Simulation summary

According to MACE-MPA-0 (machine-learned potential), ZrGe (zirconium monogermanide) (space group F-43m) has a relative energy vs. the Fm-3m polymorph of 979.9 meV atom⁻¹.

At the r2SCAN+D3(BJ) level, Sr2AuP (space group R-3m) (remark: doubtful: it includes the strain energy of another functional's geometry) shows a relative energy vs. the Fm-3m polymorph of 28.54 meV atom⁻¹.